LDA run on InGaSe2, two-dimensional structure, two layers, parallel, Se over Se (remark: doubtful) finished: IP = 5.71 eV